Calculated properties

ScPd7P2 (I4/mmm, no. 139) by r2SCAN meta-GGA => interband imaginary permittivity ε″ at 3 eV 12, interband imaginary permittivity ε″ at 5 eV 8.5